DFT results

Crystal; Symmetry; Method; Result
Y3GaSi3; Imm2; r²SCAN; "electrons per atom (filled shells, Y 4d) 2.2; band centre from the Fermi level (filled shells, Y 4d) -2.14 eV; electrons per atom (filled shells, Ga 4s) 1.0; band centre from the Fermi level (filled shells, Ga 4s) -7.72 eV; electrons per atom (filled shells, Ga 4p) 2.3; band centre from the Fermi level (filled shells, Ga 4p) -3.64 eV"
TaV5; P63/mmc; r²SCAN; "electrons per atom (filled shells, Ta 5d) 4.1; band centre from the Fermi level (filled shells, Ta 5d) -1.50 eV; electrons per atom (filled shells, V 3d) 4.0; band centre from the Fermi level (filled shells, V 3d) -1.21 eV"
ScZrIrAg; F-43m; r²SCAN; "electrons per atom (filled shells, Ag 4d) 9.7; band centre from the Fermi level (filled shells, Ag 4d) -5.78 eV"
Sr3TeS2; Immm; r2SCAN+rVV10; "electrons per atom (filled shells, Te 5s) 1.8; band centre from the valence band top (filled shells, Te 5s) -9.72 eV; electrons per atom (filled shells, Te 5p) 5.5; band centre from the valence band top (filled shells, Te 5p) -1.27 eV; electrons per atom (filled shells, S 3p) 5.5; band centre from the valence band top (filled shells, S 3p) -1.70 eV"
K2UZrS4; P2/m; r²SCAN; "electrons per atom (filled shells, S 3p) 4.8; band centre from the Fermi level (filled shells, S 3p) -4.20 eV"
Y2Sc4Ge3O2; I4/mmm; r²SCAN; "electrons per atom (filled shells, Y 4d) 1.9; band centre from the Fermi level (filled shells, Y 4d) -2.65 eV; electrons per atom (filled shells, Sc 3d) 1.7; band centre from the Fermi level (filled shells, Sc 3d) -2.94 eV; electrons per atom (filled shells, Ge 4s) 1.4; band centre from the Fermi level (filled shells, Ge 4s) -8.74 eV"
KFeHfS3; P21/m; r²SCAN; "electrons per atom (filled shells, K 3p) 6.0; band centre from the valence band top (filled shells, K 3p) -14.59 eV; electrons per atom (filled shells, Fe 3d) 6.7; band centre from the valence band top (filled shells, Fe 3d) -2.43 eV; electrons per atom (filled shells, Hf 5d) 2.8; electrons per atom (filled shells, S 3p) 4.8"
La2AuGa3; Fmmm; r²SCAN; "electrons per atom (filled shells, La 5d) 2.0; band centre from the Fermi level (filled shells, La 5d) -2.09 eV; electrons per atom (filled shells, La 4f) 0.1; band centre from the Fermi level (filled shells, La 4f) -1.55 eV; electrons per atom (filled shells, Au 5d) 9.5; band centre from the Fermi level (filled shells, Au 5d) -4.94 eV"
Ba4PtIn; P21/m; r²SCAN; "electrons per atom (filled shells, Ba 5p) 6.0; band centre from the Fermi level (filled shells, Ba 5p) -14.38 eV; electrons per atom (filled shells, Pt 5d) 9.5; band centre from the Fermi level (filled shells, Pt 5d) -2.93 eV; electrons per atom (filled shells, In 5s) 1.7; band centre from the Fermi level (filled shells, In 5s) -4.90 eV"
Sc2Fe3Ga; R-3m; r²SCAN; "electrons per atom (filled shells, Sc 3d) 1.9; band centre from the Fermi level (filled shells, Sc 3d) -1.61 eV; electrons per atom (filled shells, Fe 3d) 6.8; band centre from the Fermi level (filled shells, Fe 3d) -2.23 eV; electrons per atom (filled shells, Ga 4s) 1.3; band centre from the Fermi level (filled shells, Ga 4s) -7.18 eV"
Nb2Mn3Ni; P63/mmc; r²SCAN; "electrons per atom (filled shells, Nb 4d) 4.4; band centre from the Fermi level (filled shells, Nb 4d) -2.15 eV; electrons per atom (filled shells, Mn 3d) 5.7; band centre from the Fermi level (filled shells, Mn 3d) -2.75 eV; electrons per atom (filled shells, Ni 3d) 8.7; band centre from the Fermi level (filled shells, Ni 3d) -2.62 eV"
LaMg2Pd4Al; R-3m; r²SCAN; "electrons per atom (filled shells, Al 3p) 2.4; band centre from the Fermi level (filled shells, Al 3p) -3.79 eV"
La3Ni2O7; Cmcm; r2SCAN+U; "electrons per atom (filled shells, O 2p) 4.9; band centre from the Fermi level (filled shells, O 2p) -3.15 eV"
Ba3ScIn4; P4/mmm; r²SCAN; "electrons per atom (filled shells, In 5p) 2.6; band centre from the Fermi level (filled shells, In 5p) -1.37 eV"
InTa3O9; P21/m; r²SCAN; "electrons per atom (filled shells, In 5s) 0.5; band centre from the valence band top (filled shells, In 5s) -4.92 eV; electrons per atom (filled shells, In 5p) 0.7; band centre from the valence band top (filled shells, In 5p) -3.46 eV; electrons per atom (filled shells, Ta 5d) 2.3; band centre from the valence band top (filled shells, Ta 5d) -3.58 eV"
Gd2O2(SeO4); I-42m; r²SCAN; "electrons per atom (filled shells, O 2p) 4.9; band centre from the valence band top (filled shells, O 2p) -1.97 eV"